When BiNiSe (P3m1, trigonal) is calculated with r²SCAN+rVV10, the 4p-projected electron count per Se site in the occupied bands is 4.5 and the E$_{F}$-referenced center of mass of the occupied Se 4p partial DOS is -3.84 eV.

We ran PBEsol on BaGeO$_{3}$ (R$\bar{3}$, rhombohedral) (+1% equibiaxial strain in (11$\bar{2}$0)) and found that its total (electronic + ionic) dielectric constant is 16.0.